First-principles data

| Compound | Space group | lab value | Theory | Formation enthalpy [eV/atom] |
|---|---|---|---|---|
| PrSc3(BO3)4 | C2/c | - | DFT (r2SCAN) | -3.28 |
| Mg₂SnTe₂I₂ | No. 166 | - | r2SCAN+rVV10 | -0.86 |
| Rh₃Zn₃Ga | No. 65 | - | DFT (r2SCAN) | -0.51 |
| SrBi2Nb2O9 | Cmc21 | - | revPBE+D3 | -2.24 |
| CsLi₂F₃ | No. 139 | - | DFT (PBEsol) | -2.81 |
| AgUBr6 | P-31m | - | r2SCAN+rVV10 | -1.18 |
| rock-salt BaS | - | formation enthalpy -111.2 kcal/mol, or -2.411 eV/atom (291 K) | BEEF-vdW, with its ensemble's spread | -2.23 |
| Ag₅Au | No. 189 | - | DFT (r2SCAN) | -0.04 |
| LiTlOs2O8 | C2/m | - | DFT (r2SCAN) | -1.17 |
| Ca₄PdSn | No. 15 | - | DFT (r2SCAN) | -0.58 |
| SrY2O4 | Pnma | - | DFT (r2SCAN) | -3.63 |
| BaTi3Ga5 | C2/m | - | DFT (r2SCAN) | -0.49 |
| FeSi-type RuGe | - | - | hybrid DFT (HSE06) | -0.44 |
| ScCrTaO7 | P1 | - | r2SCAN+rVV10 | -2.73 |
| CaMg₃Cd₂Bi₄ | No. 10 | - | r2SCAN+rVV10 | -0.36 |
| BaSrInSn | No. 38 | - | DFT (r2SCAN) | -0.71 |